DFT results

r2SCAN+rVV10 gives monoclinic thallium bismuth uranium sulfide Tl2Bi2US6 [C2/m, no. 12] an energy above hull (E_hull) of 28 meV per atom, a cohesive energy of 3.94 eV atom⁻¹, a ρ_calc of 6.60 g/cm3 and a formation energy E_f calculated with spin–orbit coupling (SOC) of -0.735 eV atom⁻¹.